- AlZn3Ca2 (No. 8): DFT (r2SCAN) volume-specific absorption cross-section σ_abs/V of a small sphere in H₂O (400–700 nm) 20 μm²/μm³, volume-specific absorption cross-section σ_abs/V of a small sphere in H₂O (700–1350 nm) 4.5 μm²/μm³
- Mg2HgSe3 (Cc), at 300 K: r²SCAN+rVV10 third- to second-order force ratio F3/F2 in percent at classical thermal displacements 25, four-phonon share of heat-carrying phonon scattering in per cent 25
- GaRhCoTa (No. 216): DFT (r2SCAN) Ga 4s PDOS per atom integrated over occupied states 1.1, normalized first moment of the occupied Ga 4s projected density of states about EF -8.01 eV, Ga 4p PDOS per atom integrated over occupied states 2.6, normalized first moment of the occupied Ga 4p projected density of states about EF -4.03 eV
- Cs2Po (Fm-3m): r²SCAN+rVV10 shifted to the HSE06 gap refractive index in the long-wavelength limit 1.97, electronic part of the relative permittivity (εel) 3.89, RI at 589 nm 2.15, photon energy at which the direct absorption coefficient reaches 1 μm⁻¹ 2.61 eV, computed onset energy in excess of the band gap Eg 0.44 eV, photon energy at which the direct absorption coefficient reaches 10 μm⁻¹ 3.16 eV
- NaCl·2H2O (No. 14): r²SCAN+rVV10 rms displacement u_rms of H along [100] at T = 298 K 0.215 Å, rms vibrational amplitude of H in the b direction at 298 K 0.231 Å, root-mean-square displacement of hydrogen along the c axis at 298 K 0.227 Å, rms displacement u_rms of Cl along [100] at T = 298 K 0.159 Å, rms vibrational amplitude of Cl in the b direction at 298 K 0.170 Å, root-mean-square displacement of chlorine along the c axis at 298 K 0.155 Å
- Sn2AlHf5(110) surface (No. 140), Hf2Sn2 termination above 2 Hf: DFT (r2SCAN) work function 4.28 eV
- amorphous Ge–Sb–Se (31 at.% Ge, 33 at.% Sb and 36 at.% Se): r²SCAN+rVV10 (remark: a learned potential made the glass; this method failed its lab check; its conductivities tend to be low) harmonic (Allen-Feldman) thermal conductivity at 100 K 0.155 W m-1 K-1, harmonic (Allen-Feldman) thermal conductivity at 150 K 0.163 W m-1 K-1, harmonic (Allen-Feldman) thermal conductivity at 200 K 0.166 W m-1 K-1, harmonic (Allen-Feldman) thermal conductivity at 250 K 0.168 W m-1 K-1, harmonic (Allen-Feldman) thermal conductivity at 400 K 0.170 W m-1 K-1, harmonic (Allen-Feldman) thermal conductivity at 500 K 0.170 W m-1 K-1
- Zr3Rh2IrAl3 (P-62m): DFT (r2SCAN) electric field gradient Vzz at Al -0.54 ×10²¹ V/m², ηQ(Al) 0.28, magnitude of e²qQ/h at the Al site 1.91 MHz, highest Al NQR frequency 0.563 MHz
- MoSi2 on Si(111), with segregated Te: DFT (r2SCAN) interfacial energy 1.74 J/m2
- Cr4AlCuSe8 (No. 216): r²SCAN and HSE06 wavenumber of the most intense infrared band 338 cm-1, IR intensity of the most intense mode 1351 km/mol, total IR intensity 2699 km/mol, frequency of the highest polar LO mode 353 cm-1
- ordered Ba0.75Sr0.25O (No. 65), O vacancy, 4i position, fractional coordinates 0, 0.26, 0: r²SCAN with HSE06 band edges (remark: further charges may be stable) ε(2+/+) − Ev 2.40 eV, Ec − ε(2+/+) 1.00 eV
- C20H14N2 (No. 2): HSE06+D3 conduction-band effective mass 3.16 m₀